Q: What does r²SCAN+rVV10 give for the cubic YPt3(111)/orthorhombic ScAlN2(100) [wurtzite (11-20)] interface?
A: The shortest interfacial contact distance is 2.10 Å and the interface dipole barrier is -0.28 eV.

Task: estimate the r²SCAN+rVV10 result for I4/mcm W2B(101) on F-43m ZnTe(110).
Answer: shortest interfacial contact distance 2.11 Å and interface dipole barrier 0.05 eV

Q: What does r²SCAN+rVV10 give for the hexagonal LaZn5(10-10)/trigonal BaSb2O6(10-12) interface?
A: The shortest interfacial contact distance is 2.02 Å and the interface dipole barrier is -0.809 eV.

Q: What does r²SCAN+rVV10 give for Pm-3m Ti3InN(100) on P63/mmc AgAlO2(10-10)?
A: The shortest interfacial contact distance is 2.06 Å and the interface dipole barrier is -0.64 eV.

Q: What does r²SCAN+rVV10 give for the cubic Pt(100)/cubic ZnTe(100) interface?
A: The shortest interfacial contact distance is 2.48 Å and the interface dipole barrier is -0.0625 eV.

Task: estimate the r²SCAN+rVV10 result for Cmcm ZrSi2(010) on Pm-3m CsPbBr3(100).
Answer: shortest interfacial contact distance 2.68 Å

Q: What does r²SCAN+rVV10 give for the monoclinic MoTe2(001)/trigonal Ge2As2Te5(0001) interface?
A: The shortest interfacial contact distance is 3.79 Å and the interface dipole barrier is 0.17 eV.

Q: What does r²SCAN+rVV10 give for the rhombohedral Pt2Te3(0001)/tetragonal AgInS2(101) interface?
A: The shortest interfacial contact distance is 2.88 Å and the interface dipole barrier is -0.39 eV.

Task: estimate the r²SCAN+rVV10 result for the monoclinic MoO2(010)/orthorhombic BiGaO3(010) interface.
Answer: shortest interfacial contact distance 3.05 Å and interface dipole barrier 0.0492 eV

Q: What does r²SCAN+rVV10 give for the cubic HoHg(111)/tetragonal NaMgAs(001) interface?
A: The shortest interfacial contact distance is 3.00 Å and the interface dipole barrier is 1.36 eV.

Task: estimate the r²SCAN+rVV10 result for the tetragonal Sn(101)/TaN(11-20) (P-62m) interface.
Answer: shortest interfacial contact distance 2.18 Å

Q: What does r²SCAN+rVV10 give for the cubic ZrN(100)/hexagonal CdSe(11-20) interface?
A: The shortest interfacial contact distance is 2.80 Å and the interface dipole barrier is -2.31 eV.